Simulation summary

[r2SCAN] Mn2WAl (Fm-3m, cubic): interband part of Im ε(ω) at a photon energy of 3 eV = 21, interband part of Im ε(ω) at a photon energy of 5 eV = 11
[r2SCAN] LaAgAuSi2 (I-4m2, tetragonal): interband part of Im ε(ω) at a photon energy of 0.5 eV = 5.3, interband part of Im ε(ω) at a photon energy of 0.75 eV = 26, interband part of Im ε(ω) at a photon energy of 1 eV = 34, interband part of Im ε(ω) at a photon energy of 1.25 eV = 22, interband part of Im ε(ω) at a photon energy of 1.5 eV = 16, interband part of Im ε(ω) at a photon energy of 2 eV = 16
[r2SCAN] Sc2MnRh5B2 (P4/mbm, tetragonal): interband part of Im ε(ω) at a photon energy of 3 eV = 14, interband part of Im ε(ω) at a photon energy of 5 eV = 11
[r2SCAN] CaNi4Cu8 (I4/mmm, tetragonal): interband part of Im ε(ω) at a photon energy of 0.5 eV = 95, interband part of Im ε(ω) at a photon energy of 0.75 eV = 57, interband part of Im ε(ω) at a photon energy of 1 eV = 33, interband part of Im ε(ω) at a photon energy of 1.25 eV = 26, interband part of Im ε(ω) at a photon energy of 1.5 eV = 22, interband part of Im ε(ω) at a photon energy of 2 eV = 17
[r2SCAN] Ni3Pt (C2/m, monoclinic): interband part of Im ε(ω) at a photon energy of 0.5 eV = 84, interband part of Im ε(ω) at a photon energy of 0.75 eV = 61, interband part of Im ε(ω) at a photon energy of 1 eV = 42, interband part of Im ε(ω) at a photon energy of 1.25 eV = 37, interband part of Im ε(ω) at a photon energy of 1.5 eV = 36, interband part of Im ε(ω) at a photon energy of 2 eV = 22
[r2SCAN] La2PdSi3 (P6/mmm, hexagonal): interband part of Im ε(ω) at a photon energy of 3 eV = 14, interband part of Im ε(ω) at a photon energy of 5 eV = 9.4
[r2SCAN] CeScSi (I4/mmm, tetragonal): interband part of Im ε(ω) at a photon energy of 3 eV = 12, interband part of Im ε(ω) at a photon energy of 5 eV = 8.5
[r²SCAN+rVV10] SrCa2GaN (P4/mmm, tetragonal): interband part of Im ε(ω) at a photon energy of 0.5 eV = 16, interband part of Im ε(ω) at a photon energy of 0.75 eV = 8.3, interband part of Im ε(ω) at a photon energy of 1 eV = 7.3, interband part of Im ε(ω) at a photon energy of 1.25 eV = 11, interband part of Im ε(ω) at a photon energy of 1.5 eV = 7.3, interband part of Im ε(ω) at a photon energy of 2 eV = 5.1
[r2SCAN] HfZnIn (P-6m2, hexagonal): interband part of Im ε(ω) at a photon energy of 0.5 eV = 20, interband part of Im ε(ω) at a photon energy of 0.75 eV = 24, interband part of Im ε(ω) at a photon energy of 1 eV = 29, interband part of Im ε(ω) at a photon energy of 1.25 eV = 28, interband part of Im ε(ω) at a photon energy of 1.5 eV = 25, interband part of Im ε(ω) at a photon energy of 2 eV = 18
[r2SCAN] TiMo7 (P4/mmm, tetragonal): interband part of Im ε(ω) at a photon energy of 0.5 eV = 71, interband part of Im ε(ω) at a photon energy of 0.75 eV = 38, interband part of Im ε(ω) at a photon energy of 1 eV = 37, interband part of Im ε(ω) at a photon energy of 1.25 eV = 36, interband part of Im ε(ω) at a photon energy of 1.5 eV = 36, interband part of Im ε(ω) at a photon energy of 2 eV = 29
[r2SCAN] La2NiPN (P21/m): interband part of Im ε(ω) at a photon energy of 3 eV = 9.1, interband part of Im ε(ω) at a photon energy of 5 eV = 7.8
[r2SCAN] Zr2SeS2 (C2/m, monoclinic): interband part of Im ε(ω) at a photon energy of 3 eV = 4.6, interband part of Im ε(ω) at a photon energy of 5 eV = 8.1